DFT results

Calculations on Al2NP in Pmn21 (-2% biaxial strain in the (001) plane) with r2SCAN yield an average volume per atom of 14.2 Å3/atom.
With HSE06+D3(BJ), we obtain for Pt3SSe2Te3 in P3m1, no. 156 a mean density of states in a window of roughly ±0.2 eV centred on E_F of 0.234 states/eV per atom, a Voigt–Reuss–Hill shear modulus of 52.38 GPa, an E_VRH of 130.3 GPa, a C11 of 215.3 GPa, a C12 of 69.10 GPa and a C13 of 54.41 GPa.
With r2SCAN, we obtain for Cu2NiZn in C2/m, no. 12 a Ni 3d orbital occupancy per atom of 9.0, a Ni 3d-band center vs. E_F (occupied states) of -1.57 eV, a Cu 3d orbital occupancy per atom of 9.8, a Cu 3d-band center vs. E_F (occupied states) of -3.16 eV, a Zn 3d orbital occupancy per atom of 10 and a Zn 3d-band center vs. E_F (occupied states) of -7.62 eV.
With the study of adsorption in HSE06 (starting from r2SCAN's structures), we obtain for the (011) facet of As2O8Zn3 in P2_1/c, no. 14 a HSE06 adsorption energy of OH of 2.09 eV.
Calculations on AgHfZr in P4/nmm, no. 129 with MS2 yield an average volume per atom of 20.3 Å3/atom.
With r2SCAN+rVV10, we obtain for CsCuO in Cmcm, no. 63 an electron density-of-states effective mass of 1.4 m0, an effective density of states at the conduction band edge at room temperature of 4.2e+19 per cm³, an energy offset of the second conduction band from the first of 0.09 eV, an effective mass (holes) of 0.80 m0, a density-of-states mass m_d* for holes of 2.3 m0 and a VB effective density of states at room temperature of 8.5e+19 per cm³.
Calculations on Cl6Ga2Zr in P2_1/c, no. 14 with r2SCAN yield a r²SCAN energy gap without spin-orbit interaction of 2.80 eV.
Calculations on Bi3InS6 in Cmc2_1, no. 36 with r2SCAN+rVV10 yield a CBM effective mass of 0.65 m0.
Calculations on the 119Sn Mössbauer spectrum of Ca8Pt2Sn in C2/m, no. 12 with r2SCAN yield a tin isomer shift referenced to SnO2 or CaSnO3 of 1.87 mm/s, a tin quadrupole splitting Δ of -0.72 mm/s, an electric field gradient (EFG) V_zz at tin nuclei of 8.39 ×10²¹ V/m² and a tin electric field gradient (EFG) asymmetry parameter of 0.45.
Calculations on ThRuH3 in Cmcm with r2SCAN yield a bandgap calculated with spin–orbit coupling (SOC) of 0.00 eV.
Calculations on C4HfSiW2 in P3m1, no. 156 with r2SCAN+rVV10 yield an average volume per atom of 12.9 Å3/atom.
Calculations on GeLaNRu2 in Cmcm, no. 63 with r2SCAN yield a wavelength of the reflectance dip of 550 nm and a reflectivity at the dip wavelength of 50 %.
With vdW-DF, we obtain for Cu5Ir in Cmmm, no. 65 a mean density of states in a window of roughly ±0.2 eV centred on E_F of 0.485 states/eV per atom.
Calculations on CaMgAu4 in F-43m with r2SCAN yield a calculated bandgap of 0.00 eV.
Calculations on La2MgNbO6 in P2_1/c, no. 14 with r2SCAN yield a K/μ of 2.21, a longitudinal sound velocity v_L of 6.26 km/s, a transverse wave speed c_T of 3.33 km/s, a mean sound velocity v_m of 3.72 km/s, a Debye temperature θ_D of 473 K and a theoretical minimum κ_L of 1.3 W/m·K.
Calculations on Fr2O12Te3Ti in R-3m, no. 166 with r2SCAN yield an energy above hull (E_hull) of 0.0 meV/atom, a calculated density of 6.66 g/cc and an energy of formation including the spin-orbit interaction of -1.682 eV/atom.
Calculations on InPd8V2 in C2/m, no. 12 with r2SCAN yield an absolute value of eQV_zz/h at the indium nucleus of 96.5 MHz and a highest nuclear quadrupole resonance frequency of indium of 16.1 MHz.
Calculations on Cl5PbTl3 in P4_1, no. 76 with r2SCAN+rVV10 and r2SCAN (remark: signs depend on the cell's orientation) yield a piezoelectric stress coefficient e14 of -0.08 C/m², a piezoelectric stress coefficient e15 of -0.32 C/m², a piezoelectric stress coefficient e31 of -0.05 C/m² and a piezoelectric stress coefficient e33 of -0.66 C/m².
Calculations on Y2RuAuC in P4/mmm with r2SCAN yield a plasma frequency ω_p of 4.93 eV, a Fermi-surface rms average of v_F of 6.40 ×10⁵ m/s, a ρ_0λ product of 13.5 ×10⁻¹⁶ Ω m², a smallest principal plasma frequency of 4.09 eV, an ω_p,max of 6.29 eV and a ρ × λ (best axis) of 8.57 ×10⁻¹⁶ Ω m².
Calculations on Cu2F9Rb3Zn in C2, no. 5 with r2SCAN+U yield an absolute value of eQV_zz/h at the zinc nucleus of 2.40 MHz and a highest nuclear quadrupole resonance frequency of zinc of 0.675 MHz.
With r2SCAN, we obtain for LaS6Y4 in Cmcm, no. 63 a visible transmittance T_vis at a film thickness of 10 nm of 78 %, a width of the photon-energy range with hyperbolic dispersion of 0.49 eV and an average interband dielectric loss factor ε″ over the 800–2500 nm band of 9.5.
Calculations on CdI2-type S2Si (at 300 K) with r2SCAN+rVV10 yield a median phonon MFP for thermal transport of 30 nm, a v_median of heat-carrying phonons of 4.4 km/s and a median phonon scattering time for heat-carrying modes of 5.5 ps.
With r2SCAN, we obtain for Au4Ca2Ga3Ge in P-4m2, no. 115 a C11 of 111 GPa, a C12 of 53.5 GPa, a C13 of 80.2 GPa, a C33 of 123 GPa, a C44 of 21.3 GPa and a C66 of 17.4 GPa.
Calculations on MoTe2(001) (P2_1/m) on top of HfGeO4(112) (I4_1/a) with r2SCAN+rVV10 with HSE06 band edges (remark: this method failed a lab check: a barrier's change between two metals on one substrate) yield an n-type Schottky barrier height of 3.07 eV and a p-type Schottky barrier height of 3.17 eV.
Calculations on the (110) facet of CdCu4Hf in F-43m, no. 216 with r2SCAN yield a surface energy of 1.85 J/m².
Calculations on electrons in zircon-type AsDyO4 with r2SCAN + SOC yield a (S²σ/τ)_max at room temperature of 2.8 ×10¹⁰ W/(m K² s), a (S²σ/τ)_max at T = 600 K of 7.6 ×10¹⁰ W/(m K² s) and a (S²σ/τ)_max at T = 900 K of 14 ×10¹⁰ W/(m K² s).
Calculations on I4/mcm Pt3Ge(101) on Pnma Sr2Sn(100) with r2SCAN+rVV10 (remark: this method failed a lab check: work of separation) yield an ideal work of separation (W_sep) of 2.05 J/m².
Calculations on the (10-11) facet of Ta6V7 in R-3m, no. 166 (4.3 Å film) with HSE06 (remark: doubtful: it includes the strain energy of another functional's geometry) yield a surface energy of 3.06 J/m².
With r2SCAN, we obtain for Ba3NbF10 in Cmcm a u_rms(Ba) along a at 298 K of 0.093 Å, an RMS atomic displacement (Ba, b axis, 298 K) of 0.094 Å, a square root of the c-axis mean-square displacement (MSD) of Ba at 298 K of 0.101 Å, a u_rms(Nb) along a at 298 K of 0.077 Å, an RMS atomic displacement (Nb, b axis, 298 K) of 0.081 Å and a square root of the c-axis mean-square displacement (MSD) of Nb at 298 K of 0.073 Å.
Calculations on V substituting for Mn in MoMnFeAl in P4mm (1 in 8) with r2SCAN+rVV10 yield a mean density of states in a window of roughly ±0.4 eV centred on E_F of 0.529 states/eV per atom.
With r2SCAN, we obtain for CuLaPdZn in R3m, no. 160 an average volume per atom of 20.0 Å3/atom.
With r2SCAN+rVV10 shifted to the HSE06 gap, we obtain for Ag2TeCl6 in R-3 a refractive index at 589 nm (E ⊥ c) of 2.37 and a refractive index n in the crystallographic c direction at λ = 589 nm of 2.26.